| Formula | Symmetry | Method | Unit cell volume [Å³] | Number of atoms in the cell | Volume per atom [Å³] |
|---|---|---|---|---|---|
| Sn2Ni3Au3 | P-6m2, no. 187 | PBEsol | 126.1 | 8 | 15.76 |